DFT results

According to PET-OMAD-S (machine-learned potential), Bi1 P1 Tl2 in I-42d, tetragonal has an E_f of 0.2 eV per atom. According to r2SCAN+rVV10, C1 O6 Sn1 Zn2 in R-3m, rhombohedral has an E_f of -1.4 eV per atom. According to r2SCAN+rVV10, C11H10O2 in P-1 has an E_f of -0.2 eV per atom. According to r2SCAN, Cu1 Rh3 Sr2 Zn4 in P-4m2, tetragonal has an E_f of -0.3 eV per atom.